Calculated properties

crystal & symmetry & theory & remark & magnetic moment [μB per formula unit] \\
\hline
monoclinic Ni$_6$Pd$_2$CoMn & C2 & PBEsol & another spin order may be lower & 9.48 \\
Ag4MnTe4 & I-42m & r2SCAN+rVV10 & - & 0.00 \\
orthorhombic VCa$_3$O$_4$ & Cmmm & r2SCAN & not the ground state & 3.00 \\
tetragonal AcPbLiO$_4$ & P4/nmm & r2SCAN & - & 0.00 \\
cubic Ga$_8$Tl$_8$Ni$_7$Sc$_6$ & Fm$\bar{3}$m & PBE & - & 0.00 \\
cubic Pu$_4$KCl$_{12}$ & Im$\bar{3}$ & r2SCAN+U & - & 21.00 \\
cubic NiCr$_4$AgSe$_8$ & F$\bar{4}$3m & LDA & doubtful; another spin order may be lower & 9.40 \\
tetragonal Ga$_2$CuIr$_4$Mn & P4/mmm & SCAN & not the ground state & 3.78 \\
hexagonal Fe$_5$Eu & P6/mmm & PBEsol & another spin order may be lower & 15.49 \\
tetragonal Zn$_8$Pt$_4$Y & I4/mmm & PBE & - & 0.00 \\
PbFCl-type EuIF & - & r2SCAN+rVV10 & the magnetic order is undecided & 7.00 \\
cubic TaRuBa$_2$O$_6$ & Fm$\bar{3}$m & r2SCAN & - & 1.0 \\
rhombohedral Pt$_6$La$_4$CaNaAs$_6$ & R$\bar{3}$ & r2SCAN & - & 0.00 \\
hexagonal ZnMgSr & P$\bar{6}$2m & r2SCAN & - & 0.22 \\
trigonal ReLi$_2$I$_6$ & P$\bar{3}$1m & r2SCAN & not the ground state & 3.00 \\
orthorhombic CoFe$_7$ & Pmmm & PBE & doubtful & 3.03 \\
hexagonal V$_2$Ti$_3$Ge$_3$ & P6$_3$/mcm & r2SCAN & - & 0.00 \\
rhombohedral Re$_6$Mn$_5$Sr$_6$O$_{32}$ & R$\bar{3}$ & r2SCAN+U & the magnetic order is undecided & 5.00 \\
orthorhombic GaCsBr$_4$ & Pnma & r2SCAN & - & 0.00 \\
MgNb18Ga11 & C2 & r2SCAN & - & 0.00 \\
triclinic ThSeO$_3$F$_2$ & P$\bar{1}$ & r2SCAN+rVV10 & - & 0.00 \\
hexagonal BeNaSb & P6$_3$/mmc & r2SCAN & - & 0.00 \\
tetragonal WCdBa$_2$O$_6$ & I4/m & r2SCAN & - & 0.00 \\
orthorhombic VAg$_2$BaSe$_4$ & I222 & r2SCAN & another spin order may be lower & 1.08 \\
cubic Cd$_2$RhMn & Fm$\bar{3}$m & LDA (VWN) & another spin order may be lower & 3.66 \\
Ti5CuSb2 & I4/mcm & r2SCAN & - & 0.00 \\
monoclinic ZrLi$_2$O$_3$ & C2/c & HSE06 & - & 0.00 \\
CuAl2BO6 & Pnma & r2SCAN+U & - & 0.00 \\
K2SnSeS & Pnma & r2SCAN & - & 0.00 \\
orthorhombic Rh$_2$Ca$_3$Ge$_3$ & Cmcm & r2SCAN & - & 0.00 \\
Na2Sr4(O2)5 & P-1 & r2SCAN & - & 0.00 \\
hexagonal FeNbB & P$\bar{6}$2m & PBEsol & doubtful & 0.04 \\